We ran MACE-MPA-0 (machine-learned potential) on GeMg2NbO6 (R3) and found that its cell volume V (hexagonal axes) is 325.0 Å³, its number of atoms in the cell is 30 and its volume per atom is 10.83 Å³.